DFT results

C₆H₉ClN₂ [P-1, #2] by r2SCAN+rVV10 -> distance to the next valence band 0.32 eV
KVTeO₆ [P-31c, #163] by r²SCAN -> distance to the next valence band 0.00 eV